Task: estimate the GGA-PBEsol result for Cu<sub>2</sub>SnGeP<sub>4</sub> (I-4, no. 82).
Answer: unit cell volume 312.2 Å³ and number of formula units Z 2

Q: What does HSE give for HfZrCoSi<sub>2</sub> (I-4m2, no. 119)?
A: The conventional cell volume is 169.5 Å³ and the number of formula units Z is 2.

Q: What does PET-OMat-S (machine-learned potential) give for YAg<sub>2</sub>Zn (C2/c, no. 15)?
A: The volume of the unit cell (Z = 4) is 325.9 Å³ and the volume per atom is 20.37 Å³.

Task: estimate the r²SCAN result for Th31Hf (Pm-3m).
Answer: unit cell volume (32 atoms) 1020 Å³